Calculated properties

Calculations on the Ti-Ni-Al compound TiNi₄Al₅ [P4/mmm] (-2% (001) biaxial strain) with optB88-vdW yield a density of states N(E) averaged over approximately EF ± 0.2 eV of 0.496 states/eV per atom.
Calculations on a N-on-Si antisite defect in β-Si₃N₄ with r²SCAN with HSE06 band edges yield a (+1/0) level relative to the valence band maximum of 1.10 eV, a (+1/0) level's depth below the conduction band minimum of 4.67 eV, a (0/-1) level relative to the valence band maximum of 2.51 eV, a (0/-1) level's depth below the conduction band minimum of 3.26 eV, a (-1/-2) level relative to the valence band maximum of 2.83 eV and a (-1/-2) level's depth below the conduction band minimum of 2.94 eV.
Calculations on Pb₆Sb₂O₁₃ [Imm2] with DFT (r2SCAN) yield a principal EFG component Vzz at the Sb site of 6.88 ×10²¹ V/m², an asymmetry parameter η of the Sb EFG tensor of 0.29, a magnitude of e²qQ/h at the Sb site of 90.4 MHz and a highest-frequency Sb NQR line of 26.7 MHz.
With rVV10, we obtain for Hf3V2Se9Te [P3m1] a net magnetization of 0.1 μB per atom.
Calculations on a Fe-for-Cu substitution in Mn-Cu-Ga compound MnCuGa [P6₃/mmc] (substitution level 1/12) with BEEF-vdW (remark: doubtful) yield a total magnetic moment per cell of 35.59 μB.
With r²SCAN+rVV10 with HSE06 band edges, we obtain for an YAg(100) contact on Si₂CN₄(100) (remark: this method failed a lab check: a barrier's change between two metals on one substrate) an electron injection barrier of 2.02 eV and a hole injection barrier of 3.75 eV.
Calculations on the Fe-Pd-Ni compound Fe₂Pd₂Ni₅ [C2/m] (+1.5% (010) biaxial strain) with PBEsol+DMFT yield a largest long-lived d-shell local moment in the paramagnetic state of 2.644 μB and a largest instantaneous d-shell magnetic moment of 2.833 μB.
With r²SCAN+rVV10, we obtain for PdBrCl₃ [P1] a formation energy from the elements of -0.5 eV per atom.
With DFT (r2SCAN), we obtain for the Sr-Ni-Sn compound SrNiSn₂ [Pnma] an Im ε_inter at ħω = 0.5 eV of 73, an Im ε_inter at ħω = 0.75 eV of 50, an Im ε_inter at ħω = 1 eV of 30, an Im ε_inter at ħω = 1.25 eV of 19, an Im ε_inter at ħω = 1.5 eV of 14 and an Im ε_inter at ħω = 2 eV of 12.
With DFT (r2SCAN), we obtain for the Rh-Pt-Au-In compound RhPtAuIn [Pmmm] a principal EFG component Vzz at the Rh site of -3.68 ×10²¹ V/m², a principal EFG component Vzz at the In site of -3.72 ×10²¹ V/m², an asymmetry parameter η of the In EFG tensor of 0.82, a magnitude of e²qQ/h at the In site of 69.5 MHz and a highest-frequency In NQR line of 10.9 MHz.
Calculations on Ca₃Ag₃SiP₂ [P6̄2m] with DFT (r2SCAN) yield an Im ε_inter at ħω = 3 eV of 18 and an Im ε_inter at ħω = 5 eV of 6.0.
With r²SCAN + SOC, we obtain for holes in the valence band of Ni3Ti-type HfPt₃ (remark: The undoped crystal's own electrons and holes change the coefficient by 10 μV/K or more up to 10²⁰ per cm³ at 300 K, up to 10²¹ at 600 K and up to 10²¹ at 900 K, and the second set's often at heavier doping and lower temperature too. Those values, of which some even have their sign reversed, hang on the overlap, and on giving electrons and holes the same relaxation time. HSE06 gives these bands no gap) a thermopower at 600 K for a doping level of 1e+18 cm⁻³ of -10 μV/K, a thermopower at 600 K for a doping level of 1e+19 cm⁻³ of -10 μV/K, a thermopower at 600 K for a doping level of 1e+20 cm⁻³ of -8 μV/K and a thermopower at 600 K for a doping level of 1e+21 cm⁻³ of 31 μV/K.
Calculations on the La-Zn-Al compound LaZnAl₃ [I4̄m2] with DFT (r2SCAN) yield an elastic constant C11 of 122 GPa, an elastic constant C13 of 54.5 GPa, an elastic constant C33 of 135 GPa and an elastic constant C66 of 48.2 GPa.
Calculations on In2S3 [R-3c] with DFT (r2SCAN) yield a Fröhlich coupling constant αh of 1.4 and an electron polaron coupling constant α of 0.47.
Calculations on rubidium mercury gold selenide (RbHgAuSe₂) [P2/c] with r²SCAN+rVV10 yield a mean Bader effective charge QB of Rb of 0.82 e, a mean Bader effective charge QB of Hg of 0.41 e, a mean Bader effective charge QB of Au of -0.10 e and a mean Bader effective charge QB of Se of -0.56 e.
Calculations on SmCuPb [P63/mmc] with DFT (r2SCAN) yield a real part of the dielectric function at 633 nm of -2.2 and an imaginary permittivity ε″ at 633 nm of 15.